DFT results

Compound & Space group & Theory & Result \\
\hline
Ba$_{2}$HfZrO$_{6}$ & Fm$\bar{3}$m & r²SCAN & rms atomic displacement of barium per Cartesian direction at 0 K 0.037 Å; rms atomic displacement of hafnium per Cartesian direction at 0 K 0.026 Å; rms atomic displacement of zirconium per Cartesian direction at 0 K 0.031 Å; rms atomic displacement of oxygen per Cartesian direction at 0 K 0.063 Å \\
La$_{2}$Mo$_{3}$O$_{12}$ & C2/c & r²SCAN & rms atomic displacement of lanthanum per Cartesian direction at 0 K 0.035 Å; rms atomic displacement of molybdenum per Cartesian direction at 0 K 0.038 Å; rms atomic displacement of oxygen per Cartesian direction at 0 K 0.064 Å \\
SrCaYBiO$_{6}$ & P$\bar{1}$ & r²SCAN & rms atomic displacement of strontium per Cartesian direction at 0 K 0.040 Å; rms atomic displacement of calcium per Cartesian direction at 0 K 0.053 Å; rms atomic displacement of yttrium per Cartesian direction at 0 K 0.034 Å; rms atomic displacement of bismuth per Cartesian direction at 0 K 0.026 Å; rms atomic displacement of oxygen per Cartesian direction at 0 K 0.061 Å \\
Nb$_{2}$Co$_{2}$InSb & I$\bar{4}$2d & r²SCAN & rms atomic displacement of niobium per Cartesian direction at 0 K 0.033 Å; rms atomic displacement of cobalt per Cartesian direction at 0 K 0.037 Å; rms atomic displacement of indium per Cartesian direction at 0 K 0.033 Å; rms atomic displacement of antimony per Cartesian direction at 0 K 0.031 Å \\
LaRhGe2 & Cmcm & r²SCAN & rms atomic displacement of lanthanum per Cartesian direction at 0 K 0.036 Å; rms atomic displacement of rhodium per Cartesian direction at 0 K 0.037 Å; rms atomic displacement of germanium per Cartesian direction at 0 K 0.043 Å \\
K$_{2}$ReI$_{6}$ & P2$_{1}$/c & r2SCAN+rVV10 & rms atomic displacement of potassium per Cartesian direction at 0 K 0.075 Å; rms atomic displacement of rhenium per Cartesian direction at 0 K 0.038 Å; rms atomic displacement of iodine per Cartesian direction at 0 K 0.049 Å \\
vacancy-ordered double perovskite Cs$_{2}$TeCl$_{6}$ & Fm$\bar{3}$m & r2SCAN+rVV10 & rms atomic displacement of cesium per Cartesian direction at 0 K 0.051 Å; rms atomic displacement of tellurium per Cartesian direction at 0 K 0.041 Å; rms atomic displacement of chlorine per Cartesian direction at 0 K 0.067 Å \\
SrCa$_{4}$O$_{5}$ & C2/m & r²SCAN & rms atomic displacement of strontium per Cartesian direction at 0 K 0.037 Å; rms atomic displacement of calcium per Cartesian direction at 0 K 0.045 Å; rms atomic displacement of oxygen per Cartesian direction at 0 K 0.058 Å \\
PrZnSbO & P4/nmm & r²SCAN & rms atomic displacement of praseodymium per Cartesian direction at 0 K 0.034 Å; rms atomic displacement of zinc per Cartesian direction at 0 K 0.052 Å; rms atomic displacement of antimony per Cartesian direction at 0 K 0.041 Å; rms atomic displacement of oxygen per Cartesian direction at 0 K 0.057 Å \\
VCoB3 & Cmcm & r²SCAN & rms atomic displacement of vanadium per Cartesian direction at 0 K 0.034 Å; rms atomic displacement of cobalt per Cartesian direction at 0 K 0.035 Å; rms atomic displacement of boron per Cartesian direction at 0 K 0.051 Å \\
FeTi2O5 & C2/c & r2SCAN+U & rms atomic displacement of iron per Cartesian direction at 0 K 0.042 Å; rms atomic displacement of titanium per Cartesian direction at 0 K 0.040 Å; rms atomic displacement of oxygen per Cartesian direction at 0 K 0.055 Å \\
Sr$_{2}$AuBi & Fm$\bar{3}$m & r2SCAN+rVV10 & rms atomic displacement of strontium per Cartesian direction at 0 K 0.047 Å; rms atomic displacement of gold per Cartesian direction at 0 K 0.051 Å; rms atomic displacement of bismuth per Cartesian direction at 0 K 0.037 Å \\
HgBeSe$_{2}$ & Pna2$_{1}$ & r²SCAN & rms atomic displacement of mercury per Cartesian direction at 0 K 0.043 Å; rms atomic displacement of beryllium per Cartesian direction at 0 K 0.070 Å; rms atomic displacement of selenium per Cartesian direction at 0 K 0.042 Å \\
CuHg$_{2}$AlS$_{4}$ & I$\bar{4}$ & r²SCAN & rms atomic displacement of copper per Cartesian direction at 0 K 0.054 Å; rms atomic displacement of mercury per Cartesian direction at 0 K 0.045 Å; rms atomic displacement of aluminum per Cartesian direction at 0 K 0.052 Å; rms atomic displacement of sulfur per Cartesian direction at 0 K 0.052 Å \\
Zr$_{2}$TiNi$_{4}$Sb$_{4}$ & I$\bar{4}$2m & r²SCAN & rms atomic displacement of zirconium per Cartesian direction at 0 K 0.033 Å; rms atomic displacement of titanium per Cartesian direction at 0 K 0.042 Å; rms atomic displacement of nickel per Cartesian direction at 0 K 0.040 Å; rms atomic displacement of antimony per Cartesian direction at 0 K 0.033 Å \\
Nb$_{3}$AlC$_{2}$ & P6$_{3}$/mmc & r²SCAN & rms atomic displacement of niobium per Cartesian direction at 0 K 0.031 Å; rms atomic displacement of aluminum per Cartesian direction at 0 K 0.053 Å; rms atomic displacement of carbon per Cartesian direction at 0 K 0.050 Å \\